{"compound": "low-cristobalite AlPO4", "method": "DFT-r2SCAN", "11 component of the elastic stiffness tensor in Voigt notation [GPa]": 41.4, "12 component of the elastic stiffness tensor in Voigt notation [GPa]": 4.7, "13 component of the elastic stiffness tensor in Voigt notation [GPa]": -4.9, "22 component of the elastic stiffness tensor in Voigt notation [GPa]": 41.9, "23 component of the elastic stiffness tensor in Voigt notation [GPa]": -4.8, "33 component of the elastic stiffness tensor in Voigt notation [GPa]": 36.5}
{"compound": "Sc2TaNbGe2", "space_group": "P-4m2", "method": "DFT-r2SCAN", "11 component of the elastic stiffness tensor in Voigt notation [GPa]": 161, "12 component of the elastic stiffness tensor in Voigt notation [GPa]": 144, "13 component of the elastic stiffness tensor in Voigt notation [GPa]": 66.2, "33 component of the elastic stiffness tensor in Voigt notation [GPa]": 238, "44 component of the elastic stiffness tensor in Voigt notation [GPa]": 66.4, "66 component of the elastic stiffness tensor in Voigt notation [GPa]": 121}
{"compound": "LaGe3", "space_group": "R-3m", "method": "DFT-r2SCAN", "11 component of the elastic stiffness tensor in Voigt notation [GPa]": 127, "12 component of the elastic stiffness tensor in Voigt notation [GPa]": 47.8, "13 component of the elastic stiffness tensor in Voigt notation [GPa]": 45.0, "33 component of the elastic stiffness tensor in Voigt notation [GPa]": 105, "44 component of the elastic stiffness tensor in Voigt notation [GPa]": 29.4, "14 component of the elastic stiffness tensor in Voigt notation [GPa]": -5.3}
{"compound": "CaPtInSn", "space_group": "Amm2", "method": "DFT-r2SCAN", "11 component of the elastic stiffness tensor in Voigt notation [GPa]": 106, "12 component of the elastic stiffness tensor in Voigt notation [GPa]": 78.5, "13 component of the elastic stiffness tensor in Voigt notation [GPa]": 44.4, "22 component of the elastic stiffness tensor in Voigt notation [GPa]": 136, "23 component of the elastic stiffness tensor in Voigt notation [GPa]": 45.1, "33 component of the elastic stiffness tensor in Voigt notation [GPa]": 121}
{"compound": "MgFeF6", "space_group": "P-1", "method": "r2SCAN+U", "11 component of the elastic stiffness tensor in Voigt notation [GPa]": 57.8, "12 component of the elastic stiffness tensor in Voigt notation [GPa]": -9.1, "13 component of the elastic stiffness tensor in Voigt notation [GPa]": 23.8, "22 component of the elastic stiffness tensor in Voigt notation [GPa]": 59.0, "23 component of the elastic stiffness tensor in Voigt notation [GPa]": 28.6, "33 component of the elastic stiffness tensor in Voigt notation [GPa]": 94.0}
{"compound": "TiCuZn6", "space_group": "P4/mmm", "method": "DFT-r2SCAN", "11 component of the elastic stiffness tensor in Voigt notation [GPa]": 196, "12 component of the elastic stiffness tensor in Voigt notation [GPa]": 47.1, "13 component of the elastic stiffness tensor in Voigt notation [GPa]": 91.1, "33 component of the elastic stiffness tensor in Voigt notation [GPa]": 151, "44 component of the elastic stiffness tensor in Voigt notation [GPa]": 73.5, "66 component of the elastic stiffness tensor in Voigt notation [GPa]": 33.6}
{"compound": "SrMgP2O7", "space_group": "P2_1/c", "method": "DFT-r2SCAN", "44 component of the elastic stiffness tensor in Voigt notation [GPa]": 39.1, "55 component of the elastic stiffness tensor in Voigt notation [GPa]": 45.6, "66 component of the elastic stiffness tensor in Voigt notation [GPa]": 52.7, "15 component of the elastic stiffness tensor in Voigt notation [GPa]": -14.8, "25 component of the elastic stiffness tensor in Voigt notation [GPa]": -14.2, "35 component of the elastic stiffness tensor in Voigt notation [GPa]": 0.1}
{"compound": "Mg6Rh2Pd", "space_group": "P-3m1", "method": "DFT-r2SCAN", "11 component of the elastic stiffness tensor in Voigt notation [GPa]": 153, "12 component of the elastic stiffness tensor in Voigt notation [GPa]": 63.6, "13 component of the elastic stiffness tensor in Voigt notation [GPa]": 39.7, "33 component of the elastic stiffness tensor in Voigt notation [GPa]": 153, "44 component of the elastic stiffness tensor in Voigt notation [GPa]": 38.7, "14 component of the elastic stiffness tensor in Voigt notation [GPa]": -15.9}
{"compound": "HoTaO4", "space_group": "C2/c", "method": "DFT-r2SCAN", "11 component of the elastic stiffness tensor in Voigt notation [GPa]": 301, "12 component of the elastic stiffness tensor in Voigt notation [GPa]": 90.0, "13 component of the elastic stiffness tensor in Voigt notation [GPa]": 159, "22 component of the elastic stiffness tensor in Voigt notation [GPa]": 257, "23 component of the elastic stiffness tensor in Voigt notation [GPa]": 101, "33 component of the elastic stiffness tensor in Voigt notation [GPa]": 306}
{"compound": "Co3Ga", "space_group": "I4/mmm", "method": "DFT-r2SCAN", "11 component of the elastic stiffness tensor in Voigt notation [GPa]": 200, "12 component of the elastic stiffness tensor in Voigt notation [GPa]": 146, "13 component of the elastic stiffness tensor in Voigt notation [GPa]": 165, "33 component of the elastic stiffness tensor in Voigt notation [GPa]": 195, "44 component of the elastic stiffness tensor in Voigt notation [GPa]": 132, "66 component of the elastic stiffness tensor in Voigt notation [GPa]": 109}
{"compound": "Sr3In2Ge", "space_group": "Cmcm", "method": "DFT-r2SCAN", "44 component of the elastic stiffness tensor in Voigt notation [GPa]": 25.8, "55 component of the elastic stiffness tensor in Voigt notation [GPa]": 31.8, "66 component of the elastic stiffness tensor in Voigt notation [GPa]": 17.5}
{"compound": "Li2CrCl4", "space_group": "C2/m", "method": "r2SCAN+U", "46 component of the elastic stiffness tensor in Voigt notation [GPa]": 1.5}